Simulation summary

Cs2 Pa1 Sn1 Te4 (P2/m) was studied in r²SCAN+rVV10, where its atomization energy per atom equals 3.76 eV per atom, its calculated density equals 5.77 g/cm3 and its heat of formation with spin-orbit effects included equals -1.014 eV per atom. Within DFT-HSE06, Br1 H2 O2 Sm1 (P2_1/m) (remark: 4f levels left out) is found to have a calculated direct band gap of 5.39 eV. Within DFT-r2SCAN, C4 Si3 Ti1 (Amm2) is found to have a lowest zone-centre optic mode frequency (negative when imaginary) of 199.1 1/cm, a direction-averaged lattice contribution to the thermal conductivity at 300 K of 135.3 W/mK and an isotropic average of the lattice thermal conductivity tensor at 300 K in the absence of isotopic disorder of 150.5 W/mK. Within DFT-PBEsol, Al2 Cu2 Ir1 Pt1 (Fmm2) (remark: without LO-TO splitting) is found to have a highest Γ-point phonon frequency of 395 1/cm. Within r²SCAN+rVV10, Se5 Si2 Sr2 (P2_1/c) is found to have an energy above hull (E_hull) of 0.0 meV atom⁻¹, an atomization energy per atom of 4.36 eV per atom and a calculated density of 4.49 g/cm3. Ga4 Mn1 (Im-3m) was studied in DFT-r2SCAN, where its R at λ = 450 nm equals 59 %, its R at λ = 550 nm equals 55 %, its R at λ = 633 nm equals 45 % and its R at λ = 650 nm equals 44 %. Ba1 O2 Se2 Sr1 Zn2 (P3m1) was studied in DFT-r2SCAN, where its n_o equals 2.287 and its refractive index for light polarized along the c axis equals 2.045. Within DFT-PBEsol, Ba3 Bi4 In2 (C2/m) (under uniaxial strain of +1% in the [001] direction) is found to have an atomic volume of 37.3 Å³/atom. Within DFT-r2SCAN, Ba4Ir2Ga3 (C2/m) is found to have a C44 of 23.8 GPa, a C55 of 18.3 GPa, a C66 of 20.0 GPa, a C15 of -1.6 GPa, a C25 of -2.2 GPa and a C35 of 6.5 GPa. Ag1 Ga8 (I4/mmm) was studied in DFT-r2SCAN (remark: elastically unstable), where its C11 equals 53.8 GPa, its C12 equals 66.9 GPa, its C13 equals 53.6 GPa, its C33 equals 85.8 GPa, its C44 equals -4.9 GPa and its C66 equals 9.1 GPa. Within SOGGA, CsHg2InSe4 (I222) is found to have an effective mass of electrons of 0.30 m_0. Br6 Ni1 Pu1 (C2/m) was studied in r²SCAN+U+rVV10, where its m_h* (DOS) equals 4.5 m_0, its valence-band effective DOS at 300 K equals 2.4e+20 per cm³ and its ΔE to next VB (same spin) equals 0.00 eV. Cr1 Mo1 Nb1 O6 (C2/c) was studied in r²SCAN+U, where its T_MFA equals 108 K and its θ_CW equals 88 K. amorphous La39Si32Al29 oxynitride with 47% N was studied in r²SCAN+rVV10 (remark: a learned potential made the glass), where its mass density (ρ) equals 4.660 g/cm3, its Young's modulus E equals 110.241 GPa, its average cation coordination number equals 5.123, its average distance between bonded atoms equals 2.180 Å and its energy of formation from the elements equals -2.434 eV per atom. Within HSE06 + SOC, free carriers (electrons) in Ba2 Bi1 O6 Sc1 (Fm-3m) is found to have a maximum PF/τ at 300 K of 11 ×10¹⁰ W/(m K² s), a maximum PF/τ at 600 K of 30 ×10¹⁰ W/(m K² s) and a maximum PF/τ at 900 K of 50 ×10¹⁰ W/(m K² s). Within HSE06+D3, CuAlP2S6 (R3) is found to have a calculated E_g of 3.45 eV. Within r²SCAN+rVV10, O5 Ru1 W1 (P-1) is found to have an atomic volume of 11.1 Å³/atom. Nb5Si3 on Si(001), with segregated As was studied in DFT-r2SCAN, where its specific interface energy γ_i equals 1.44 J/m². Within DFT-r2SCAN, Cu3 F8 Rb2 (C2/m) is found to have an energy above hull (E_hull) of 74 meV atom⁻¹, an atomization energy per atom of 3.73 eV per atom and a calculated density of 4.01 g/cm3. Al2 Ga1 S6 Sc1 (C2/c) was studied in DFT-r2SCAN, where its magnitude of the Ga quadrupole coupling constant equals 32.1 MHz, its highest nuclear quadrupole resonance frequency of gallium equals 16.2 MHz, its Al-site V_zz equals -0.71 ×10²¹ V/m², its asymmetry parameter of the electric field gradient at Al equals 0.74, its magnitude of the Al quadrupole coupling constant equals 2.50 MHz and its highest nuclear quadrupole resonance frequency of aluminum equals 0.691 MHz. Within r²SCAN+rVV10 with HSE06 band edges, an Al vacancy in Al1 Cu1 Se4 Sn1 (I-4) (under the most favorable growth conditions for the defect) (remark: further charges may be stable) is found to have a defect formation energy with E_F halfway between the VBM and CBM of 2.29 eV. K3Ge(OH)S3·H2O (P-1) was studied in r²SCAN with HSE06 band edges (remark: only lower bounds), where its p-type pinning level above the valence band edge equals 0.90 eV and its n-type pinning energy below the conduction band minimum equals 1.77 eV. Ag1 Ga1 I4 (I-4) was studied in r²SCAN+rVV10, where its atomic volume equals 38.3 Å³/atom. Pt2ZrIn (Pmmn) was studied in DFT-r2SCAN, where its n(Pt 5d) per atom summed over filled states equals 9.0, its DOS-weighted average of E − E_F over occupied Pt 5d states equals -3.80 eV, its n(Zr 4d) per atom summed over filled states equals 3.0, its DOS-weighted average of E − E_F over occupied Zr 4d states equals -3.21 eV, its n(In 5s) per atom summed over filled states equals 1.1 and its DOS-weighted average of E − E_F over occupied In 5s states equals -6.81 eV. A neutral Bi vacancy in Bi1 O3 Sc1 (Pnma) (under bismuth-rich conditions, 8d position at fractional coordinates 0.13, 0.0, 0.32) was studied in DFT-r2SCAN, where its unrelaxed E_form equals 7.96 eV and its net moment change equals 1 μB. Within DFT-r2SCAN, a neutral P vacancy in B2 Mo5 P1 (I4/mcm) (P-rich conditions) is found to have an unrelaxed E_form of 3.10 eV and a net moment change of 0.0 μB. Within r²SCAN+D3(BJ)-ATM, CdSnZn2Te4 (I-4) is found to have a lowest zone-centre optic mode frequency (negative when imaginary) of 26.08 1/cm, a mean high-frequency relative permittivity of 9.255 and an orientationally averaged refractive index in the long-wavelength limit of 3.042. The Zn 2p3/2 core level of Zn2Ge3O8 (P4332) was studied in DFT-HSE06, where its binding energy relative to the valence band maximum equals 1016.06 eV. Ga2 O4 Sr1 (P2_1/c) was studied in DFT-r2SCAN, where its B/G equals 2.20, its longitudinal sound velocity equals 5.26 km s⁻¹, its shear-wave speed c_s equals 2.80 km s⁻¹, its average sound speed v_avg equals 3.13 km s⁻¹, its Debye temperature (Θ_D) equals 384 K and its κ_L,min equals 1.0 W/mK. Al8 Ca3 La1 (P3m1) was studied in DFT-r2SCAN, where its La-site V_zz equals 1.43 ×10²¹ V/m², its asymmetry parameter of the electric field gradient at La equals 0.00, its magnitude of the La quadrupole coupling constant equals 7.12 MHz and its highest nuclear quadrupole resonance frequency of lanthanum equals 1.52 MHz. A neutral Zr vacancy in Hf1 Zn3 Zr2 (P4/mmm) (24 atoms per supercell, pure elements as reference) was studied in DFT (LDA) (remark: doubtful: it includes the strain energy of another functional's geometry), where its defect formation enthalpy ΔH_f equals 2.93 eV. Within DFT-r2SCAN, As4 Ba1 Pd1 Ti2 (Pbcm) is found to have a calculated density of 6.04 g/cm3, an E_compound − E_competing phases of 104 meV atom⁻¹, an atomization energy per atom of 4.26 eV per atom and a density of states at the Fermi level of 0.47 per eV per atom.